First-principles data

Li2BeSiS4 (Pc) / r2SCAN / density 2.08 g/cm3 / E_compound − E_competing phases -10 meV atom⁻¹ / E_coh 4.15 eV/atom
Mg14MnCu (P-6m2, no. 187) / r2SCAN / Mn magnetic moment 4.26 μ_B
Ti3Pd2In2 (R-3m, no. 166) / r2SCAN / zz component of the Pd electric-field-gradient tensor in its principal axis system 4.83 ×10²¹ V/m² / Pd-site field-gradient asymmetry parameter 0.00 / magnitude of CQ(Pd) 77.1 MHz / highest-frequency Pd NQR line 23.1 MHz / zz component of the In electric-field-gradient tensor in its principal axis system 10.7 ×10²¹ V/m² / In-site field-gradient asymmetry parameter 0.00
Eu(HF)(BF4)2F (P21/m, no. 11) / r2SCAN / E_hull 0.0 meV atom⁻¹ / E_coh 4.97 eV/atom / density 3.72 g/cm3
MgAl2SeS3 (Cm, no. 8) / PBEsol / static k value 8
La2YSi2 (P4/mbm, no. 127) / r2SCAN / E_f -0.8 eV/atom
ErCoAlGa (Cmc21, no. 36) / PBEsol / V/N 17 Å³ per atom
MnFe7 (I4/mmm) / r2SCAN / average Bader volume per Mn atom 11.8 Å3 / average Bader volume per Fe atom 12.2 Å3